Q: What does r2SCAN give for Ti2P2TeSe (space group Imm2)?
A: The conventional cell volume is 213.6 Å³, the number of formula units Z is 2 and the volume per atom is 17.80 Å³.

Task: estimate the r2SCAN result for PON (space group Pna21, No. 33).
Answer: conventional cell volume 148.8 Å³, number of atoms in the cell 12 and volume per atom 12.40 Å³

Task: estimate the HSE06 result for Ca6SbP5 (space group P31m, No. 157).
Answer: conventional cell volume (Z = 1) 307.2 Å³

Q: What does r²SCAN+rVV10 give for ordered In0.5Ga1.5Se3 (space group Pc, No. 7)?
A: The conventional cell volume is 2050 Å³ and the number of atoms in the cell is 80.

Q: What does MACE-MPA-0 (machine-learned potential) give for PdAgSn (space group P4/nmm, No. 129)?
A: The conventional cell volume is 116.9 Å³ and the number of formula units Z is 2.

Task: estimate the PBEsol result for Zn2GeO4 (space group I-42d, No. 122).
Answer: conventional cell volume 336.6 Å³, number of formula units Z 4 and volume per atom 12.02 Å³

Q: What does r2SCAN give for Na2GeOS2 (space group Cmc21, No. 36)?
A: The conventional cell volume (24 atoms) is 499.7 Å³.

Task: estimate the SevenNet-0 (machine-learned potential) result for NaBO2 (space group P21/c, No. 14).
Answer: conventional cell volume 216.9 Å³ and number of atoms in the cell 16

Task: estimate the r2SCAN result for Y2TaN3O (space group Immm, No. 71).
Answer: conventional cell volume (Z = 2) 189.7 Å³

Task: estimate the r2SCAN result for BaSrSc2Se6 (space group Cm, No. 8).
Answer: conventional cell volume (20 atoms) 594.0 Å³

Q: What does r2SCAN give for TiTaSi4 (space group F222, No. 22)?
A: The conventional cell volume (24 atoms) is 341.2 Å³.

Q: What does HSE06 give for Pt4AgPdGe2 (space group Cm)?
A: The conventional cell volume (Z = 2) is 247.4 Å³.

Q: What does PBEsol give for In5P2As3 (space group Imm2, No. 44)?
A: The conventional cell volume is 541.4 Å³ and the number of formula units Z is 2.

Q: What does PBE+U give for ReCr2O6 (space group P42/mnm, No. 136)?
A: The conventional cell volume is 194.4 Å³, the number of formula units Z is 2 and the volume per atom is 10.80 Å³.

Q: What does MACE-MPA-0 (machine-learned potential) give for calcite CaCO3 (space group R-3c, No. 167)?
A: The conventional cell volume (hexagonal axes, Z = 6) is 378.5 Å³.

Task: estimate the r²SCAN+U result for Ca2TiMoO6 (space group P21/c, No. 14).
Answer: conventional cell volume 231.8 Å³ and number of atoms in the cell 20

Q: What does vdW-DF3-opt2 give for MnGeP2 (space group I-42d, No. 122)?
A: The conventional cell volume (Z = 4) is 317.4 Å³ and the volume per atom is 19.84 Å³.

Q: What does PBEsol give for FeAsS (space group P21/c, No. 14)?
A: The conventional cell volume (12 atoms) is 166.6 Å³.

Q: What does r2SCAN give for ScRuB4 (space group Pbam)?
A: The conventional cell volume is 225.8 Å³, the number of atoms in the cell is 24 and the volume per atom is 9.410 Å³.

Q: What does r²SCAN+D3(BJ)-ATM give for Ba2YTaO6 (space group I4/m, No. 87)?
A: The conventional cell volume (Z = 2) is 299.9 Å³ and the volume per atom is 14.99 Å³.

Q: What does PBEsol give for CaCdMo2O8 (space group I-4, No. 82)?
A: The conventional cell volume is 298.9 Å³ and the number of formula units Z is 2.

Q: What does HSE06 give for ScNbCo4 (space group F-43m, No. 216)?
A: The conventional cell volume is 300.4 Å³, the number of formula units Z is 4 and the volume per atom is 12.52 Å³.

Q: What does PBEsol give for LiHg2GaTe4 (space group I-42m, No. 121)?
A: The conventional cell volume (16 atoms) is 510.8 Å³.

Task: estimate the LDA result for ZrTiPbO2 (space group Cmcm) (remark: doubtful).
Answer: conventional cell volume 294.5 Å³ and number of formula units Z 4